Calculations on tetragonal Ca-Ir-In-Sn compound Ca2Ir4InSn3 (space group P-4m2) with r2SCAN yield a cell volume per atom of 21 A^3/atom.
Calculations on orthorhombic Sc-Ti-Ga-Co compound Sc3TiGa2Co6 (space group Immm) with HSE06 yield a cell volume per atom of 13 A^3/atom.